[r2SCAN meta-GGA] Sr5CrN5 [C2/m]: number of electrons in occupied 3d states per Cr atom = 4.2, Cr 3d-band center vs. VBM (occupied states) = -4.26 eV, number of electrons in occupied 2p states per N atom = 4.5, N 2p-band center vs. VBM (occupied states) = -2.58 eV
[r2SCAN with HSE06 band edges] LiMg2RuH7 [P63/mmc, hexagonal], Mg_i, atomic chemical potentials pinned by the products of host decomposition (remark: further charges may be stable): formation energy (charge +1, Fermi level at VBM) = -1.77 eV, formation energy (charge 0, Fermi level at VBM) = 1.89 eV
[r2SCAN+rVV10] Ni (111)–baddeleyite-structured HfO2 (−111) interface (remark: this method failed a lab check: a work of adhesion's change between two substrates): ideal work of separation (W_sep) = 1.48 J m-2, work of adhesion W_ad (at most 2γ_metal) = 1.48 J m-2, wetting angle = 114 °
[r2SCAN meta-GGA] Hf5ZrAl3 [P63/mcm, hexagonal]: N_5d(E_F) of Hf in states/(eV·Hf atom) = 0.98, N_4d(E_F) of Zr in states/(eV·Zr atom) = 1.06, N_3p(E_F) of Al in states/(eV·Al atom) = 0.20
[r2SCAN+rVV10] K2Ba2O3 [C2/m]: hull distance = 50 meV per atom, energy of cohesion = 4.21 eV/atom, crystal density = 3.99 g/cc
[r2SCAN meta-GGA] Ti6Fe5Cu [Immm, orthorhombic]: ΔE_f = -0.2 eV/atom
[r2SCAN meta-GGA] Ti2IrPt [P4/mmm]: computed band gap including spin-orbit coupling = 0.00 eV
[r2SCAN meta-GGA] Eu2Ni2Si [Immm, orthorhombic]: computed band-gap energy = 0.0 eV
[r2SCAN + spin-orbit coupling] Ti6Mn5Co [Immm, orthorhombic]: orbital contribution to the Co magnetic moment with spins oriented along the a axis = 0.040 μ_B
[r2SCAN meta-GGA] ScNbMn4 [R3m, rhombohedral]: scandium electric field gradient (V_zz) = -1.31 ×10²¹ V/m², η_Q(Sc) = 0.00, absolute value of eQV_zz/h at the scandium nucleus = 6.98 MHz, highest NQR transition frequency for Sc = 1.50 MHz, niobium electric field gradient (V_zz) = -2.44 ×10²¹ V/m², η_Q(Nb) = 0.00
[r2SCAN meta-GGA] NaTlAl2(CN2)4 [P21212]: K_0 = 98 GPa
[r2SCAN meta-GGA] Ba8Ag2Au [C2/m, monoclinic]: (ρλ)_max (worst transport axis) = 89.2 ×10⁻¹⁶ Ω m², current spin polarization = -18 %
[r2SCAN meta-GGA] Sc3SeS3 [I4132], neutral Sc vacancy, Sc-rich: E_f (unrelaxed) = 3.06 eV, change in total magnetization = 0.0 μ_B
[DFT (PBEsol)] Fr2Cu2TiTe4 [C222, orthorhombic]: effective mass of electrons = 0.70 m₀
[rev-vdW-DF2] Pb2CdO2Cl2 [C2/m, monoclinic], 2D sheet, 2L: computed minimum direct band gap = 2.613 eV
[r2SCAN meta-GGA] Ca3Au8Bi [P3m1, trigonal]: interband imaginary permittivity ε″ at 3 eV = 8.5, interband imaginary permittivity ε″ at 5 eV = 5.8
[r2SCAN meta-GGA] Ta2CrFe [Cmcm, orthorhombic]: real permittivity ε′ at 633 nm = 2.8, imaginary permittivity ε″ at 633 nm = 32
[HSE06 hybrid DFT] β-CrPO4: computed minimum direct band gap = 4.39 eV
[r2SCAN+rVV10] Eu4OBr6 [P63mc, hexagonal]: separation of the two highest valence bands in the VBM spin channel = 0.00 eV
[r2SCAN+U] PuO2Cl2 [Pnma]: mean atomic volume = 22 Å^3/atom
[r2SCAN+rVV10] P42/nmc HfO2(100) on P2/c YTaO4(001): separation work = 2.08 J m-2, shortest interatomic distance across the interface = 1.91 Å, potential step due to the interface dipole = -1.15 eV
[r2SCAN meta-GGA] Er2Os3Ga10 [P4/mbm]: D(E_F) = 0.19 per eV per atom
[r2SCAN+rVV10] KEuPS4 [Pnma]: m_e* (DOS) = 1.6 m₀, N_c at 300 K = 5.1e+19 per cm³, CB1–CB2 separation within the CBM spin channel = 0.00 eV, E_CBM(opposite spin) − E_CBM = 0.05 eV, DOS effective mass m*_DOS (holes) = 16 m₀, effective DOS N_v (T = 300 K) = 1.6e+21 per cm³
[r2SCAN+rVV10] YCu2Ge2 [I4/mmm]: mean interband contribution to Im ε between 800 and 2500 nm = 26.8, spectrally averaged (700–1350 nm) volume-normalised absorption of a small nanosphere in water = 5.6 μm² per μm³, spectrally averaged (400–700 nm) volume-normalised absorption of a small nanosphere in water = 16.3 μm² per μm³